[r2SCAN] Au3PdCa3 [C2/m, monoclinic]: palladium electric field gradient (Vzz) = -5.25 ×10²¹ V/m², Pd-site field-gradient asymmetry parameter = 0.96, Pd NQCC (absolute value) = 83.8 MHz, highest Pd NQR frequency = 22.3 MHz
[r2SCAN] delafossite GaAgO2 [R-3m, rhombohedral], (01-12) slab, terminated by O over AgGa, from the bulk band edges: surface electron affinity = 4.64 eV
[r²SCAN+rVV10] Ba2In2Bi2P [C2/m]: DOS at EF = 0.26 per eV per atom
[r2SCAN] GaMnB [Imma, orthorhombic]: formation energy = -0.26 eV/atom